DFT results

According to DFT (r2SCAN), Sc6MgRh5 (space group Immm, No. 71) has a free-carrier plasma energy without interband screening of 3.32 eV, a minimum unscreened plasma energy over polarizations of 3.21 eV, a position of the lowest plasmon resonance of 12.35 eV, a plasmonic quality factor −ε1/ε2 at 633 nm of 0.29, a solar absorptance of an opaque sample of 41 % and a visible transmittance T_vis at a film thickness of 10 nm of 44 %.

At the DFT (r2SCAN) level, CaScGaS4 (space group Imma, No. 74) shows a Vzz(Ca) of -1.44 ×10²¹ V/m², a calcium electric field gradient (EFG) asymmetry parameter of 0.90, a magnitude of the Ca quadrupole coupling constant of 1.42 MHz, a highest-frequency Ca NQR line of 0.278 MHz, a Vzz(Sc) of -2.23 ×10²¹ V/m² and a scandium electric field gradient (EFG) asymmetry parameter of 0.70.

At the r2SCAN+rVV10 level, BaSrNiZn (space group R3m) shows a volume per atom of 32.7 Å^3/atom.

At the MACE-MPA-0 (machine-learned potential) level, LaHgHfP3 (space group P21/m, No. 11) (lattice fixed to that of LaHgHfAs3) (remark: without LO-TO splitting) shows a highest-frequency Γ mode without LO–TO splitting of 289 cm^-1.

According to DFT (r2SCAN), Mg5NbIr6 (space group Immm, No. 71) has a density of states at the Fermi level of 0.34 per eV per atom.

According to r2SCAN+rVV10, C:H glass (16 at.% H, 2.822 g/cm3) (remark: a learned potential made the glass; the glass is under strong stress; this method failed its lab check; its conductivities tend to be low) has an Allen-Feldman thermal conductivity at 600 K of 3.08 W/(m K).

According to r2SCAN-L, a neutral Ag vacancy in Ba2AgAuAs2 (space group P-6m2) (24-atom cell, from the pure elements) (remark: doubtful: it includes the strain energy of another functional's geometry) has an E_f of 0.50 eV.

According to hybrid DFT (HSE06), CaNi2SiAs (space group I4mm, No. 107) has a formation energy of -0.70 eV per atom.